compound  space group  case  functional  remark  result
AlGe4La2Li3  P-4m2  at the lattice parameters of La2Li3AlSn4  SCAN  -  near-Fermi-level density of states (DOS, window half-width ≈ 0.2 eV) 0.131 states/eV per atom
AgMgPdY(110)  F-43m  film thickness 21.6 Å  r²SCAN+D3(BJ)  -  near-Fermi-level density of states (DOS, window half-width ≈ 0.2 eV) 0.636 states/eV per atom
SrZn2GaSi  I4mm  +2.4% uniaxial strain along [100]  optB86b-vdW  -  near-Fermi-level density of states (DOS, window half-width ≈ 0.2 eV) 0.262 states/eV per atom
NbSi2Ti2  P4/mbm  -  r²SCAN+SOC  -  near-Fermi-level density of states (DOS, window half-width ≈ 0.2 eV) 0.445 states/eV per atom
La2NiO2  I4/mmm  at the lattice parameters of La2NiN2  DFT (LDA)  -  near-Fermi-level density of states (DOS, window half-width ≈ 0.2 eV) 0.536 states/eV per atom
Ag2Al(110)  P4/nmm  film thickness 8.1 Å  r²SCAN+rVV10  doubtful  near-Fermi-level density of states (DOS, window half-width ≈ 0.2 eV) 0.328 states/eV per atom
L12 Rh3Ta  -  uniaxially strained by +2.4% along [001], zero transverse strain  DFT (r2SCAN)  -  near-Fermi-level density of states (DOS, window half-width ≈ 0.2 eV) 0.510 states/eV per atom; average v_F 5.397 10⁵ m/s; elastic strain energy 11.27 meV/atom; uniaxial stress σ (positive in tension) 10.16 GPa
Au5In  P-6m2  -  DFT (r2SCAN)  -  near-Fermi-level density of states (DOS, window half-width ≈ 0.2 eV) 0.282 states/eV per atom; unscreened plasma energy averaged over polarisation directions 7.741 eV; free-carrier plasma energy in the ab plane 7.447 eV; intraband plasma frequency ω_p (E ∥ c) 8.300 eV; ⟨ρλ⟩ (orientational average) 10.64 10⁻¹⁶ Ω m²; bulk resistivity × MFP, basal plane 10.65 10⁻¹⁶ Ω m²
Ba2Au2Sn  Immm  -  DFT (LDA)  -  near-Fermi-level density of states (DOS, window half-width ≈ 0.2 eV) 0.321 states/eV per atom
Ba2Ge2RhRu  P-4m2  -  hybrid DFT (HSE06)  -  near-Fermi-level density of states (DOS, window half-width ≈ 0.2 eV) 0.470 states/eV per atom
FeLuO3 orthoferrite(001)  -  film thickness 10.1 Å  optPBE-vdW  -  near-Fermi-level density of states (DOS, window half-width ≈ 0.2 eV) 0.626 states/eV per atom; spin polarization near E_F -44.17 %; largest atomic spin magnetic moment 3.729 Bohr magnetons
Al2Co3Ge2  Immm  (100)-plane biaxial strain: -0.5%  AM05  -  near-Fermi-level density of states (DOS, window half-width ≈ 0.2 eV) 0.488 states/eV per atom
As2C2HfTa3  P3m1  -  OFR2  -  near-Fermi-level density of states (DOS, window half-width ≈ 0.2 eV) 0.246 states/eV per atom
Co3Si  Pm-3m  (111)-plane biaxial strain: -0.75%  DFT-PBEsol  -  near-Fermi-level density of states (DOS, window half-width ≈ 0.2 eV) 1.363 states/eV per atom; average v_F 1.950 10⁵ m/s; spin polarization near E_F -32.40 %; largest atomic spin magnetic moment 0.351 Bohr magnetons; elastic strain energy 2.041 meV/atom; mean in-plane normal stress in the tension-positive convention -4.487 GPa
AgCu3Pt  R3m  -  DFT (r2SCAN)  -  near-Fermi-level density of states (DOS, window half-width ≈ 0.2 eV) 0.317 states/eV per atom
LaNi  P6_3/mmc  -  hybrid DFT (HSE06)  -  near-Fermi-level density of states (DOS, window half-width ≈ 0.2 eV) 0.665 states/eV per atom; average v_F 4.808 10⁵ m/s